CaLaRh4In2 [P-6m2], neutral La-on-In antisite, 32-atom cell, from the pure elements | r²SCAN+SOC (remark: doubtful: it includes the strain energy of another functional's geometry) | ΔE_f: -0.72 eV
Ba2FeOsO6 [R-3m] | r²SCAN+U | O 2p orbital occupancy per atom: 5.1 | centroid of the occupied O 2p PDOS (E_VBM = 0): -3.62 eV